Computed values

According to SevenNet-0 (machine-learned potential), Zn$_{2}$RuY$_{3}$ [P4/mmm, #123] has a cell volume of 131.9 Å³ and a number of atoms in the cell of 6.

According to DFT (r2SCAN), ReTiCa$_{2}$O$_{6}$ [P$\bar{1}$, #2] has a conventional cell volume of 222.2 Å³, a number of atoms in the cell of 20 and a volume per atom of 11.11 Å³.

According to DFT (PBEsol), Ru$_{2}$YSi$_{2}$ [I4/mmm, #139] has a volume of the unit cell of 162.6 Å³, a number of atoms in the cell of 10 and a volume per atom of 16.26 Å³.

According to CHGNet 0.3.0+D3(BJ) (machine-learned potential), ordered AlSb$_{0.25}$As$_{0.75}$ [P$\bar{4}$3m, #215] has a volume of the unit cell of 190.2 Å³, a number of atoms in the cell of 8 and a volume per atom of 23.78 Å³.

According to hybrid DFT (HSE06), In3AlSbP2As [Ima2] has a unit-cell volume of 866.4 Å³ and a number of atoms in the cell of 32.

At the DFT (r2SCAN) level, LiHgZn [Pnma] shows a cell volume V (Z = 4) of 206.3 Å³ and a volume per atom of 17.19 Å³.

According to DFT (r2SCAN), CuNb$_{2}$Hf$_{2}$ [I4/mmm, #139] has a unit cell volume of 182.6 Å³, a number of atoms in the cell of 10 and a volume per atom of 18.26 Å³.

At the HSEsol level, Sn$_{3}$NaK$_{3}$Se$_{8}$ [P4/nbm, #125] shows a unit cell volume of 903.6 Å³ and a number of formula units Z of 2.

According to DFT (r2SCAN), BiBa$_{2}$O$_{4}$ [Cmce, #64] has a conventional cell volume (Z = 4) of 515.2 Å³.

According to DFT-LDA, Ni$_{7}$Li$_{2}$Si$_{3}$ [I4/mmm, #139] has a volume of the conventional unit cell of 239.5 Å³ and a number of formula units Z of 2.

At the DFT-LDA level, MgO [P4/mmm, #123] shows a cell volume V (Z = 1) of 30.43 Å³ and a volume per atom of 15.22 Å³.

At the DFT (PBEsol) level, Sm2BeO4 [Pna21] shows a unit cell volume (56 atoms) of 642.3 Å³.

At the rigid-ion Morse (force field) level, TiGeO4 [P21212] shows a unit cell volume (Z = 2) of 118.4 Å³.

According to PET-OMat-S (machine-learned potential), TiHfSi$_{4}$ [F222, #22] has a cell volume of 366.4 Å³ and a number of formula units Z of 4.

According to DFT (r2SCAN), SrPtAuSn2 [P4/nmm] has a unit cell volume (10 atoms) of 240.2 Å³.

At the DFT (PBEsol) level, Ga [Cmce, #64] shows a unit cell volume (8 atoms) of 152.7 Å³.

According to DFT (r2SCAN), MnYGe [P4/nmm, #129] (remark: doubtful) has a unit cell volume (6 atoms) of 122.9 Å³ and a volume per atom of 20.48 Å³.

According to HISS, chalcopyrite InAgS$_{2}$ [I$\bar{4}$2d, #122] has a unit cell volume (16 atoms) of 391.5 Å³.

At the DFT (PBEsol) level, CsCl-type SiCo shows a conventional cell volume (2 atoms) of 21.01 Å³.

According to vdW-DF-C09, InCu$_{2}$ScO$_{4}$ [P2/m, #10] has a unit cell volume of 106.4 Å³, a number of formula units Z of 1 and a volume per atom of 13.29 Å³.

According to DFT (r2SCAN), TiCuCs$_{3}$S$_{4}$ [P2/c, #13] has a conventional cell volume (18 atoms) of 625.0 Å³ and a volume per atom of 34.72 Å³.

At the DFT (r2SCAN) level, CrH$_{2}$IO$_{6}$ [P1, #1] shows a conventional cell volume of 95.60 Å³ and a number of atoms in the cell of 10.

At the r²SCAN+rVV10 level, C$_{10}$H$_{16}$N$_{4}$O$_{2}$ [P$\bar{1}$, #2] shows a cell volume V of 510.1 Å³ and a number of atoms in the cell of 64.

At the OFR2 level, HfRaO$_{3}$ [Pm$\bar{3}$m, #221] shows a conventional cell volume (5 atoms) of 73.40 Å³.